Calculated properties

When AgSeTe [P1] is calculated with r²SCAN+rVV10, the electron effective mass at 13° from the b axis is 0.17 m₀, the effective mass of electrons at an angle of 20° to the crystallographic a axis is 0.32 m₀ and the electron effective mass at 8° from the normal to the ab plane is 0.70 m₀.